Computed values

Calculations on SrPbSe₂ (P4/mmm, #123) with PBEsol yield a unit cell volume (4 atoms) of 116.2 Å³ and a volume per atom of 29.05 Å³.
Calculations on Nb3GaN (Cmcm) with HSE06 yield a unit cell volume (20 atoms) of 286.7 Å³.
With r²SCAN, we obtain for NaTaSe₂ (P6̄m2, #187) a volume of the unit cell (Z = 1) of 81.29 Å³.
Calculations on SrReO2F2 (Pc) with r²SCAN yield a volume of the conventional unit cell of 165.4 Å³, a number of formula units Z of 2 and a volume per atom of 13.78 Å³.
With r2SCAN+rVV10, we obtain for SrPt₂Bi₂ (P2₁/m, #11) a unit cell volume (10 atoms) of 251.9 Å³ and a volume per atom of 25.19 Å³.
With r2SCAN+rVV10, we obtain for BaIBr (Pnma, #62) a unit cell volume of 442.7 Å³ and a number of atoms in the cell of 12.
Calculations on EuMoF₆ (R3̄, #148) with r2SCAN+U yield a cell volume V (hexagonal axes, 24 atoms) of 407.0 Å³.
Calculations on NiPd2Se6 (C2/m) with r2SCAN+rVV10 yield a unit cell volume of 377.5 Å³, a number of atoms in the cell of 18 and a volume per atom of 20.97 Å³.